First-principles data

[r²SCAN] orthorhombic KEuVO4 [#63]: atomic volume = 16.0 Å^3/atom
[AM05] V4Mo [R-3m]: atomic volume = 13.3 Å^3/atom